Computed values

When monoclinic La2FeGaO6 (P21/c) is calculated with r²SCAN, the unit-cell volume (Z = 2) is 240.0 Å³ and the volume per atom is 12.00 Å³.
We ran r²SCAN on monoclinic Ba3AgAu3In2 (Cm) and found that its unit-cell volume (Z = 2) is 533.2 Å³ and its volume per atom is 29.62 Å³.